r²SCAN run on Ru₂RhPt [P4mm] finished: mean Bader basin volume (Ru) = 13.2 Å³, mean Bader basin volume (Rh) = 13.8 Å³, mean Bader basin volume (Pt) = 15.7 Å³
PBEsol with the coupling to phonons run on Sc₂VMoC₄ [R-3m] finished: Sommerfeld coefficient γ = 7.24 mJ/(mol K²)
r2SCAN+rVV10 run on Tl₂Sc₂TeS₆ [C2/m] finished: rms displacement at 298 K (Tl, a) = 0.166 Å, rms displacement at 298 K (Tl, b) = 0.166 Å, rms displacement at 298 K (Tl, c) = 0.167 Å, rms displacement at 298 K (Sc, a) = 0.092 Å, rms displacement at 298 K (Sc, b) = 0.097 Å, rms displacement at 298 K (Sc, c) = 0.127 Å
r²SCAN run on (110) Au₄Ag₄Sn surface [I4/mmm], 6.3 Å thick film finished: mean distance to the nearest neighbour = 2.864 Å, distance between the film's outermost nuclei = 4.229 Å, shortest distance between two atoms = 2.804 Å
r2SCAN+U+rVV10 run on FeNF₂ [C2/m] finished: field gradient Vzz (Fe) = 15.7 ×10²¹ V/m², field gradient's asymmetry (Fe) = 0.35, field gradient Vzz (N) = -11.5 ×10²¹ V/m², field gradient's asymmetry (N) = 0.01, quadrupole coupling size (N) = 5.67 MHz, highest NQR line (N) = 4.26 MHz
MACE-MPA-0+D3(BJ) (machine-learned potential) run on cadmium(II) iodide [P-3m1], 2D form, 2-layer slab finished: cleavage energy = 0.23 J/m2
r²SCAN run on IrSbTe [P213] finished: band edge's slope at 300 K (conduction edge at a fixed lattice) = -0.14 meV/K, band edge's zero point shift (conduction edge at a fixed lattice) = -20 meV, band edge's shift at 300 K (conduction edge at a fixed lattice) = -49 meV
r2SCAN+rVV10 run on iron diselenide [Cmce] finished: mean Bader basin volume (Fe) = 10.1 Å³, mean Bader basin volume (Se) = 24.7 Å³